Calculated properties

crystal; symmetry; system; theory; remark; substitutional energy [eV]
H6PNO4; I-42d; Ge substituting for P, 1 in 4; PBEsol; doubtful: it relaxed to a cell whose proportions differ from the given one's by over 8%; 4.87
WMoGeSi₃; P4mm, tetragonal; Ga dopant on a Si site (GaSi) (next to 4 Ge, 1 Mo, 1 Si and 4 W), 1/12 substitution; LDA; doubtful: it includes the strain energy of another functional's geometry; 0.46